compound & symmetry & system & functional & calculated band gap [eV] \\
\hline
LiCl5 & Cm & - & HSE06 & 3.39 \\
Mg2CdZnTe4 & I-42m & +1% biaxial strain in the (001) plane & M08-SO & 3.53 \\
Fr2 Li1 Na1 Se2 & P$\bar{4}$m2 & -3% strain applied along the [100] axis & HSE06 & 2.64 \\
Lu1 N1 O2 Ti1 & I2$_1$2$_1$2$_1$ & - & SCAN0 & 3.45 \\